DFT results

At the r2SCAN+rVV10 with HSE06 band edges level, a cubic Ta(110)/tetragonal CsAgO(101) Schottky contact (remark: this method failed a lab check: a barrier's change between two metals on one substrate) shows a Schottky barrier height for electrons of 0.516 eV and a Schottky barrier height for holes of 2.22 eV. When In on Ge is measured, the Schottky barrier for electrons is 0.64 eV (300 K). According to r2SCAN+rVV10 with HSE06 band edges, a tetragonal In(101)/cubic Ge(100) Schottky contact, fit 2 (remark: this method failed a lab check: a barrier's change between two metals on one substrate) has a Schottky barrier height for electrons of 0.704 eV and a Schottky barrier height for holes of -0.0333 eV. According to r2SCAN with HSE06 band edges, the NbCrN–Ge(110) interface (remark: this method failed its lab check) has a Schottky barrier height for electrons of 0.50 eV and a Schottky barrier height for holes of 0.15 eV. According to r2SCAN+rVV10 with HSE06 band edges, Rh(001)/Y<sub>2</sub>SiO<sub>5</sub>(001) has a Schottky barrier height for electrons of 3.68 eV.